{"formula": "Hg3TiMoO2F8", "sg": "Pc", "case": "gap: G0W0, wavelength: 589, thickness: 500", "xc": "r²SCAN with independent particles and G0W0's gap, at 589 nm", "real part of the refractive index at 589 nm (provided the direct gap exceeds the photon energy)": 1.92, "double refraction at 589 nm (if that is longer than the direct-gap wavelength)": 0.376}